Computed values

Within r²SCAN+rVV10, CdF2 (111) [Fm-3m] covered by ScNi2 (111) [Fd-3m], fit 2 (remark: this method failed a lab check: work of separation) is found to have an interface separation energy of 2.80 J m-2.
YZn (100) [Pm-3m] covered by TmIn3 (100) [Pm-3m] was studied in r²SCAN+rVV10, where its interface separation energy equals 2.41 J m-2, its closest atomic contact across the interface equals 3.06 angstrom and its contact potential difference Φ(TmIn3) − Φ(YZn) equals 1.12 eV.
P4mm PbTiO3(100) on Pa-3 RuTe2(100) was studied in r²SCAN+rVV10, where its interface separation energy equals 0.48 J m-2, its closest atomic contact across the interface equals 2.92 angstrom and its interface dipole potential equals 0.26 eV.
Within r²SCAN+rVV10, Zr (10-10) [P63/mmc] covered by MoTe2 (001) [P21/m] is found to have an interface separation energy of 1.86 J m-2, a closest atomic contact across the interface of 2.82 angstrom and a contact potential difference Φ(MoTe2) − Φ(Zr) of 0.824 eV.
Within r²SCAN+rVV10, PbZrO3 (001) [Pbam] covered by Al (110) [Fm-3m] (remark: this method failed a lab check: work of separation) is found to have an interface separation energy of 1.38 J m-2.
Within r²SCAN+rVV10, I4/mmm NbGa3(112) on R-3m GeSb2Te4(0001) (remark: this method failed a lab check: work of separation) is found to have an interface separation energy of 0.85 J m-2.
Within r²SCAN+rVV10, Li2Se (110) [Fm-3m] covered by HfSiO4 (100) [I41/amd] is found to have an interface separation energy of 1.16 J m-2, a closest atomic contact across the interface of 1.96 angstrom and an interface dipole potential of 0.477 eV.
Pd3B (010) [Pnma] covered by RhTe (10-10) [P63/mmc] was studied in r²SCAN+rVV10, where its interface separation energy equals 1.65 J m-2, its closest atomic contact across the interface equals 2.54 angstrom and its contact potential difference Φ(RhTe) − Φ(Pd3B) equals 0.39 eV.